DFT results

hybrid DFT (HSE06) gives a substitutionally disordered alloy of CdS$_{0.629}$Te$_{0.371}$ [F-43m] a computed E$_g$ (with SOC) of 1.48 eV, a computed band-gap bowing of 1.28 eV and a band gap bowing with SOC of 1.47 eV.

hybrid DFT (HSE06) predicts that Ba2IrPdN [P4/mmm] has a computed E$_g$ (with SOC) of 0.00 eV.

hybrid DFT (HSE06) predicts that La$_4$Mg$_3$W$_3$O$_{18}$ [C2/m] has a computed E$_g$ (with SOC) of 4.27 eV, a density of 6.70 g/cm³ and a decomposition energy ΔE$_d$ (compound minus competing phases) of 9 meV/atom.

hybrid DFT (HSE06) gives a substitutionally disordered alloy of CuGa$_{0.625}$Al$_{0.375}$Se$_2$ [I-42d] a computed E$_g$ (with SOC) of 1.63 eV and a computed band-gap bowing of 0.23 eV.